Task: estimate the derived from DFT (r²SCAN) result for Bi1 Hf2 Na1 O6 in Imm2, No. 44.
Answer: r²SCAN bandgap before the G₀W₀ correction 3.62 eV

Task: estimate the derived from DFT (r²SCAN) result for PZT 75/25 (Pb<sub>4</sub>Zr<sub>3</sub>TiO<sub>12</sub>) in I4mm, No. 107.
Answer: r²SCAN bandgap before the G₀W₀ correction 2.71 eV